DFT results

Hg1 O8 Re2 (P3̄, #147) / r2SCAN+rVV10 shifted to the HSE06 gap / refractive index at 589 nm (across c): 1.99 / refractive index at 589 nm (along c): 2.02
Au2 In1 Sb1 Se4 (P1, #1) / r2SCAN+rVV10 shifted to the HSE06 gap / refractive index at 589 nm (at 24° from b): 3.53 / refractive index at 589 nm (at 43° from c): 3.97 / refractive index at 589 nm (at 47° from c): 4.04